Ag6Zn2Al3 (R-3m) was studied in DFT-r2SCAN, where its closest Ag–Zn contact distance equals 2.75 Å and its closest Ag–Al contact distance equals 2.79 Å.
KCrO2 (R-3m) was studied in r2SCAN+U, where its closest Cr–O contact distance equals 2.04 Å and its closest K–O contact distance equals 2.64 Å.
Within r2SCAN+rVV10, C6H7NO5 (P-1) is found to have a closest H–O contact distance of 1.01 Å, a closest H–N contact distance of 1.02 Å, a closest C–H contact distance of 1.08 Å and a closest C–O contact distance of 1.22 Å.
Within DFT-r2SCAN, FeV2S4 (C2/m) is found to have a closest V–S contact distance of 2.36 Å and a closest Fe–S contact distance of 2.43 Å.